- TlMgGaCl6 (P312, No. 149): DFT-PBEsol elastic stiffness coefficient c13 15.43 GPa, elastic stiffness coefficient c33 24.02 GPa, elastic stiffness coefficient c44 8.91 GPa, Voigt-Reuss-Hill Poisson ratio ν_VRH 0.320, longitudinal sound velocity vl (polycrystalline) 3.183 km s⁻¹, shear sound speed (polycrystalline) 1.640 km s⁻¹
- BaIn2 (P6/mmm): DFT-PBEsol elastic stiffness coefficient c13 23.06 GPa, elastic stiffness coefficient c33 27.36 GPa, elastic stiffness coefficient c44 19.65 GPa, Voigt-Reuss-Hill Poisson ratio ν_VRH 0.253, longitudinal sound velocity vl (polycrystalline) 3.065 km s⁻¹, shear sound speed (polycrystalline) 1.762 km s⁻¹
- MgNiP (P-6m2, No. 187): DFT-PBEsol elastic stiffness coefficient c13 53.02 GPa, elastic stiffness coefficient c33 107.7 GPa, elastic stiffness coefficient c44 30.29 GPa, orientationally averaged unscreened plasma frequency 6.184 eV, basal-plane Drude plasma energy ħω_p 6.717 eV, ωp ∥ c 4.947 eV
- Cs4BeSb2 (R-3m): DFT-PBEsol elastic stiffness coefficient c13 5.35 GPa, elastic stiffness coefficient c33 28.98 GPa, elastic stiffness coefficient c44 3.64 GPa, Voigt-Reuss-Hill Poisson ratio ν_VRH 0.317, longitudinal sound velocity vl (polycrystalline) 2.180 km s⁻¹, shear sound speed (polycrystalline) 1.128 km s⁻¹
- LiScTe2 (P-3m1): GAM elastic stiffness coefficient c13 11.91 GPa, elastic stiffness coefficient c33 51.91 GPa, elastic stiffness coefficient c44 16.79 GPa, Voigt-Reuss-Hill Poisson ratio ν_VRH 0.219, longitudinal sound velocity vl (polycrystalline) 3.489 km s⁻¹, shear sound speed (polycrystalline) 2.093 km s⁻¹
- CsRhS2 (R3m, No. 160): optB88-vdW elastic stiffness coefficient c13 39.50 GPa, elastic stiffness coefficient c33 112.5 GPa, elastic stiffness coefficient c44 31.91 GPa, Voigt-Reuss-Hill Poisson ratio ν_VRH 0.275, longitudinal sound velocity vl (polycrystalline) 4.629 km s⁻¹, shear sound speed (polycrystalline) 2.579 km s⁻¹
- Ti2Au (I4/mmm, No. 139): DFT-PBEsol elastic stiffness coefficient c13 139.3 GPa, elastic stiffness coefficient c33 178.2 GPa, elastic stiffness coefficient c44 97.96 GPa, Voigt-Reuss-Hill Poisson ratio ν_VRH 0.334, longitudinal sound velocity vl (polycrystalline) 4.793 km s⁻¹, shear sound speed (polycrystalline) 2.391 km s⁻¹
- CsMgTlF4 (I4mm, No. 107): hybrid DFT (HSE06) elastic stiffness coefficient c13 15.86 GPa, elastic stiffness coefficient c33 32.96 GPa, elastic stiffness coefficient c44 5.50 GPa, Voigt-Reuss-Hill Poisson ratio ν_VRH 0.313
- TaCo2Al (P4/mmm): DFT (r2SCAN) elastic stiffness coefficient c13 155.0 GPa, elastic stiffness coefficient c33 343.7 GPa, elastic stiffness coefficient c44 125.4 GPa, Voigt-Reuss-Hill Poisson ratio ν_VRH 0.296, longitudinal sound velocity vl (polycrystalline) 5.749 km s⁻¹, shear sound speed (polycrystalline) 3.093 km s⁻¹
- In2Al3P5 (I-4m2, No. 119): DFT (r2SCAN) elastic stiffness coefficient c13 62.02 GPa, elastic stiffness coefficient c33 118.9 GPa, elastic stiffness coefficient c44 56.71 GPa, Voigt-Reuss-Hill Poisson ratio ν_VRH 0.273, empirical-model Hv 6.631 GPa, longitudinal sound velocity vl (polycrystalline) 6.381 km s⁻¹
- CdAlAsTe (R3m, No. 160): DFT-PBEsol elastic stiffness coefficient c13 34.10 GPa, elastic stiffness coefficient c33 106.1 GPa, elastic stiffness coefficient c44 20.15 GPa, Voigt-Reuss-Hill Poisson ratio ν_VRH 0.309, longitudinal sound velocity vl (polycrystalline) 4.080 km s⁻¹, shear sound speed (polycrystalline) 2.145 km s⁻¹
- Ba2NiO3F (P4/nmm, No. 129): hybrid DFT (HSE06) elastic stiffness coefficient c13 60.89 GPa, elastic stiffness coefficient c33 124.1 GPa, elastic stiffness coefficient c44 36.22 GPa, highest spin moment of any atom 1.170 Bohr magnetons, Voigt-Reuss-Hill Poisson ratio ν_VRH 0.299, longitudinal sound velocity vl (polycrystalline) 4.704 km s⁻¹
- YRuZn2 (I4/mmm, No. 139): DFT-PBEsol elastic stiffness coefficient c13 98.59 GPa, elastic stiffness coefficient c33 149.5 GPa, elastic stiffness coefficient c44 56.75 GPa, Voigt-Reuss-Hill Poisson ratio ν_VRH 0.369, longitudinal sound velocity vl (polycrystalline) 4.519 km s⁻¹, shear sound speed (polycrystalline) 2.057 km s⁻¹
- SrHfPd2 (P4/mmm, No. 123): DFT-PBEsol elastic stiffness coefficient c13 51.71 GPa, elastic stiffness coefficient c33 135.5 GPa, elastic stiffness coefficient c44 26.57 GPa, orientationally averaged unscreened plasma frequency 4.432 eV, basal-plane Drude plasma energy ħω_p 4.734 eV, ωp ∥ c 3.755 eV
- NbRh2Zn (I4/mmm, No. 139): DFT-PBEsol elastic stiffness coefficient c13 207.3 GPa, elastic stiffness coefficient c33 312.1 GPa, elastic stiffness coefficient c44 108.1 GPa, Voigt-Reuss-Hill Poisson ratio ν_VRH 0.340, longitudinal sound velocity vl (polycrystalline) 5.706 km s⁻¹, shear sound speed (polycrystalline) 2.807 km s⁻¹
- GaB2NP2 (P3m1, No. 156): DFT-PBEsol elastic stiffness coefficient c13 55.87 GPa, elastic stiffness coefficient c33 405.2 GPa, elastic stiffness coefficient c44 107.5 GPa, Voigt-Reuss-Hill Poisson ratio ν_VRH 0.188, empirical-model Hv 19.90 GPa, longitudinal sound velocity vl (polycrystalline) 9.302 km s⁻¹